{"compound": "MgAg2Au2", "space_group": "C2/m, monoclinic", "method": "r²SCAN", "remark": "metallic, and in good metals electrons carry most of the heat", "B/G ratio": 3.43, "longitudinal speed of sound [km s⁻¹]": 3.55, "shear-wave speed c_s [km s⁻¹]": 1.63, "Debye velocity [km s⁻¹]": 1.83, "T_D [K]": 211, "minimum lattice thermal conductivity [W/(m·K)]": 0.56}
{"compound": "CaMg3Cu8", "space_group": "R3m, rhombohedral", "method": "r²SCAN", "remark": "metallic, and in good metals electrons carry most of the heat", "B/G ratio": 2.40, "longitudinal speed of sound [km s⁻¹]": 5.00, "shear-wave speed c_s [km s⁻¹]": 2.59, "Debye velocity [km s⁻¹]": 2.90, "T_D [K]": 352, "minimum lattice thermal conductivity [W/(m·K)]": 0.94}
{"compound": "BaTiIrO6", "space_group": "P312, trigonal", "method": "r²SCAN", "B/G ratio": 2.64, "longitudinal speed of sound [km s⁻¹]": 5.02, "shear-wave speed c_s [km s⁻¹]": 2.52, "Debye velocity [km s⁻¹]": 2.82, "T_D [K]": 341, "minimum lattice thermal conductivity [W/(m·K)]": 0.92}
{"compound": "BaTiS3", "space_group": "P2_1/m, monoclinic", "method": "r²SCAN+rVV10", "B/G ratio": 2.28, "longitudinal speed of sound [km s⁻¹]": 4.04, "shear-wave speed c_s [km s⁻¹]": 2.13, "Debye velocity [km s⁻¹]": 2.38, "T_D [K]": 245, "minimum lattice thermal conductivity [W/(m·K)]": 0.55}
{"compound": "RbBaTaS4", "space_group": "Pnma, orthorhombic", "method": "r²SCAN+rVV10", "B/G ratio": 2.58, "longitudinal speed of sound [km s⁻¹]": 3.24, "shear-wave speed c_s [km s⁻¹]": 1.64, "Debye velocity [km s⁻¹]": 1.83, "T_D [K]": 177, "minimum lattice thermal conductivity [W/(m·K)]": 0.38}
{"compound": "PrAuGe", "space_group": "P6_3mc, hexagonal", "method": "r²SCAN", "remark": "metallic, and in good metals electrons carry most of the heat", "B/G ratio": 2.04, "longitudinal speed of sound [km s⁻¹]": 3.91, "shear-wave speed c_s [km s⁻¹]": 2.13, "Debye velocity [km s⁻¹]": 2.37, "T_D [K]": 248, "minimum lattice thermal conductivity [W/(m·K)]": 0.56}
{"compound": "HfH2S", "space_group": "R3m", "method": "r²SCAN", "B/G ratio": 1.49, "longitudinal speed of sound [km s⁻¹]": 5.49, "shear-wave speed c_s [km s⁻¹]": 3.27, "Debye velocity [km s⁻¹]": 3.62, "T_D [K]": 485, "minimum lattice thermal conductivity [W/(m·K)]": 1.4}
{"compound": "LaYCo2", "space_group": "Amm2", "method": "r²SCAN", "remark": "metallic, and in good metals electrons carry most of the heat", "B/G ratio": 2.28, "longitudinal speed of sound [km s⁻¹]": 3.41, "shear-wave speed c_s [km s⁻¹]": 1.79, "Debye velocity [km s⁻¹]": 2.01, "T_D [K]": 210, "minimum lattice thermal conductivity [W/(m·K)]": 0.48}
{"compound": "BiCu3Ni4O12", "space_group": "Im-3, cubic", "method": "r²SCAN+U", "remark": "metallic, and in good metals electrons carry most of the heat", "B/G ratio": 2.21, "longitudinal speed of sound [km s⁻¹]": 6.67, "shear-wave speed c_s [km s⁻¹]": 3.54, "Debye velocity [km s⁻¹]": 3.96, "T_D [K]": 557, "minimum lattice thermal conductivity [W/(m·K)]": 1.7}
{"compound": "LaMnO4", "space_group": "P2_1/c, monoclinic", "method": "r²SCAN+U", "B/G ratio": 2.50, "longitudinal speed of sound [km s⁻¹]": 5.55, "shear-wave speed c_s [km s⁻¹]": 2.84, "Debye velocity [km s⁻¹]": 3.18, "T_D [K]": 396, "minimum lattice thermal conductivity [W/(m·K)]": 1.1}
{"compound": "YMn4B4", "space_group": "P2/c", "method": "r²SCAN", "remark": "metallic, and in good metals electrons carry most of the heat", "B/G ratio": 1.30, "longitudinal speed of sound [km s⁻¹]": 7.37, "shear-wave speed c_s [km s⁻¹]": 4.54, "Debye velocity [km s⁻¹]": 5.01, "T_D [K]": 671, "minimum lattice thermal conductivity [W/(m·K)]": 1.9}
{"compound": "WMoO6", "space_group": "P2_1/c, monoclinic", "method": "r²SCAN", "B/G ratio": 0.62, "longitudinal speed of sound [km s⁻¹]": 4.94, "shear-wave speed c_s [km s⁻¹]": 3.53, "Debye velocity [km s⁻¹]": 3.83, "T_D [K]": 486, "minimum lattice thermal conductivity [W/(m·K)]": 1.2}
{"compound": "Bi6MoO12", "space_group": "R-3, rhombohedral", "method": "r²SCAN", "B/G ratio": 2.49, "longitudinal speed of sound [km s⁻¹]": 3.47, "shear-wave speed c_s [km s⁻¹]": 1.77, "Debye velocity [km s⁻¹]": 1.99, "T_D [K]": 238, "minimum lattice thermal conductivity [W/(m·K)]": 0.63}
{"compound": "LaSn2", "space_group": "Cmcm", "method": "r²SCAN", "remark": "metallic, and in good metals electrons carry most of the heat", "B/G ratio": 1.95, "longitudinal speed of sound [km s⁻¹]": 3.51, "shear-wave speed c_s [km s⁻¹]": 1.94, "Debye velocity [km s⁻¹]": 2.16, "T_D [K]": 206, "minimum lattice thermal conductivity [W/(m·K)]": 0.42}
{"compound": "EuPtIn4", "space_group": "Cmcm, orthorhombic", "method": "r²SCAN", "remark": "metallic, and in good metals electrons carry most of the heat", "B/G ratio": 2.13, "longitudinal speed of sound [km s⁻¹]": 3.41, "shear-wave speed c_s [km s⁻¹]": 1.83, "Debye velocity [km s⁻¹]": 2.04, "T_D [K]": 211, "minimum lattice thermal conductivity [W/(m·K)]": 0.47}
{"compound": "Na2Pd3O4", "space_group": "Immm, orthorhombic", "method": "r²SCAN", "B/G ratio": 2.92, "longitudinal speed of sound [km s⁻¹]": 4.95, "shear-wave speed c_s [km s⁻¹]": 2.40, "Debye velocity [km s⁻¹]": 2.70, "T_D [K]": 349, "minimum lattice thermal conductivity [W/(m·K)]": 1.0}
{"compound": "C12H32Se2Si4", "space_group": "P-1, triclinic", "method": "r²SCAN+rVV10", "B/G ratio": 2.16, "longitudinal speed of sound [km s⁻¹]": 3.16, "shear-wave speed c_s [km s⁻¹]": 1.69, "Debye velocity [km s⁻¹]": 1.89, "T_D [K]": 260, "minimum lattice thermal conductivity [W/(m·K)]": 0.78}
{"compound": "ScHfAu2Ga2", "space_group": "P-6m2, hexagonal", "method": "r²SCAN", "remark": "metallic, and in good metals electrons carry most of the heat", "B/G ratio": 2.19, "longitudinal speed of sound [km s⁻¹]": 4.20, "shear-wave speed c_s [km s⁻¹]": 2.24, "Debye velocity [km s⁻¹]": 2.50, "T_D [K]": 283, "minimum lattice thermal conductivity [W/(m·K)]": 0.70}
{"compound": "Zn2TeS", "space_group": "Cm, monoclinic", "method": "r²SCAN", "B/G ratio": 2.06, "longitudinal speed of sound [km s⁻¹]": 4.46, "shear-wave speed c_s [km s⁻¹]": 2.42, "Debye velocity [km s⁻¹]": 2.70, "T_D [K]": 280, "minimum lattice thermal conductivity [W/(m·K)]": 0.63}
{"compound": "TiTaVRh", "space_group": "P4mm", "method": "r²SCAN", "remark": "metallic, and in good metals electrons carry most of the heat", "B/G ratio": 2.32, "longitudinal speed of sound [km s⁻¹]": 5.16, "shear-wave speed c_s [km s⁻¹]": 2.70, "Debye velocity [km s⁻¹]": 3.02, "T_D [K]": 362, "minimum lattice thermal conductivity [W/(m·K)]": 0.95}
{"compound": "AcTiAsO2", "space_group": "Cmcm, orthorhombic", "method": "r²SCAN", "remark": "metallic, and in good metals electrons carry most of the heat", "B/G ratio": 1.78, "longitudinal speed of sound [km s⁻¹]": 5.37, "shear-wave speed c_s [km s⁻¹]": 3.04, "Debye velocity [km s⁻¹]": 3.38, "T_D [K]": 392, "minimum lattice thermal conductivity [W/(m·K)]": 0.97}
{"compound": "Sr2CaMoO6", "space_group": "Fm-3m", "method": "r²SCAN", "B/G ratio": 2.55, "longitudinal speed of sound [km s⁻¹]": 6.33, "shear-wave speed c_s [km s⁻¹]": 3.21, "Debye velocity [km s⁻¹]": 3.60, "T_D [K]": 445, "minimum lattice thermal conductivity [W/(m·K)]": 1.2}
{"compound": "MnRh3Zn4", "space_group": "P4/mmm, tetragonal", "method": "r²SCAN", "remark": "metallic, and in good metals electrons carry most of the heat", "B/G ratio": 2.24, "longitudinal speed of sound [km s⁻¹]": 5.14, "shear-wave speed c_s [km s⁻¹]": 2.72, "Debye velocity [km s⁻¹]": 3.04, "T_D [K]": 380, "minimum lattice thermal conductivity [W/(m·K)]": 1.0}
{"compound": "double perovskite Sr2YOsO6", "method": "r²SCAN", "B/G ratio": 2.10, "longitudinal speed of sound [km s⁻¹]": 6.14, "shear-wave speed c_s [km s⁻¹]": 3.31, "Debye velocity [km s⁻¹]": 3.70, "T_D [K]": 459, "minimum lattice thermal conductivity [W/(m·K)]": 1.2}
{"compound": "V3AlB4", "space_group": "Pmmm, orthorhombic", "method": "r²SCAN", "remark": "metallic, and in good metals electrons carry most of the heat", "B/G ratio": 1.22, "longitudinal speed of sound [km s⁻¹]": 9.86, "shear-wave speed c_s [km s⁻¹]": 6.18, "Debye velocity [km s⁻¹]": 6.80, "T_D [K]": 966, "minimum lattice thermal conductivity [W/(m·K)]": 2.8}
{"compound": "Sr3Pt4Si4", "space_group": "Immm", "method": "r²SCAN", "remark": "metallic, and in good metals electrons carry most of the heat", "B/G ratio": 2.46, "longitudinal speed of sound [km s⁻¹]": 4.32, "shear-wave speed c_s [km s⁻¹]": 2.22, "Debye velocity [km s⁻¹]": 2.48, "T_D [K]": 269, "minimum lattice thermal conductivity [W/(m·K)]": 0.65}
{"compound": "Y2ZnTe", "space_group": "Cmcm, orthorhombic", "method": "r²SCAN+rVV10", "remark": "metallic, and in good metals electrons carry most of the heat", "B/G ratio": 1.90, "longitudinal speed of sound [km s⁻¹]": 4.34, "shear-wave speed c_s [km s⁻¹]": 2.41, "Debye velocity [km s⁻¹]": 2.68, "T_D [K]": 269, "minimum lattice thermal conductivity [W/(m·K)]": 0.58}
{"compound": "MgFeAlO4", "space_group": "P4_122, tetragonal", "method": "r²SCAN+U", "B/G ratio": 2.07, "longitudinal speed of sound [km s⁻¹]": 8.75, "shear-wave speed c_s [km s⁻¹]": 4.74, "Debye velocity [km s⁻¹]": 5.29, "T_D [K]": 728, "minimum lattice thermal conductivity [W/(m·K)]": 2.2, "measured": "MgFeAlO4 (spinel, Fd-3m): Debye temperature 500 K"}
{"compound": "SmAgSi", "space_group": "P-62m, hexagonal", "method": "r²SCAN", "remark": "metallic, and in good metals electrons carry most of the heat", "B/G ratio": 1.70, "longitudinal speed of sound [km s⁻¹]": 4.58, "shear-wave speed c_s [km s⁻¹]": 2.63, "Debye velocity [km s⁻¹]": 2.92, "T_D [K]": 316, "minimum lattice thermal conductivity [W/(m·K)]": 0.72}
{"compound": "Y4Pd3Al16", "space_group": "P4/mmm, tetragonal", "method": "r²SCAN", "remark": "metallic, and in good metals electrons carry most of the heat", "B/G ratio": 1.51, "longitudinal speed of sound [km s⁻¹]": 6.48, "shear-wave speed c_s [km s⁻¹]": 3.85, "Debye velocity [km s⁻¹]": 4.26, "T_D [K]": 481, "minimum lattice thermal conductivity [W/(m·K)]": 1.1}
{"compound": "Y2Co12Si7", "space_group": "P-6, hexagonal", "method": "r²SCAN", "remark": "metallic, and in good metals electrons carry most of the heat", "B/G ratio": 2.06, "longitudinal speed of sound [km s⁻¹]": 6.51, "shear-wave speed c_s [km s⁻¹]": 3.54, "Debye velocity [km s⁻¹]": 3.95, "T_D [K]": 509, "minimum lattice thermal conductivity [W/(m·K)]": 1.4}
{"compound": "GdCuGa3", "space_group": "I4mm, tetragonal", "method": "r²SCAN", "remark": "metallic, and in good metals electrons carry most of the heat", "B/G ratio": 2.13, "longitudinal speed of sound [km s⁻¹]": 4.34, "shear-wave speed c_s [km s⁻¹]": 2.33, "Debye velocity [km s⁻¹]": 2.60, "T_D [K]": 297, "minimum lattice thermal conductivity [W/(m·K)]": 0.74}